First-principles data

1. BiCrO3 (space group C2/c): r²SCAN+U B0 140 GPa